Y2S (space group P63mc) was studied in PBEsol, where its ρ_0λ along c equals 25.70 10⁻¹⁶ Ω m².